Simulation summary

| Crystal | Space group | System | Functional | Largest displacement magnitude among host-lattice atoms [Å] |
|---|---|---|---|---|
| SrCa4S5 | C2/m | neutral Li interstitial, 30-atom cell | DFT-r2SCAN | 0.257 |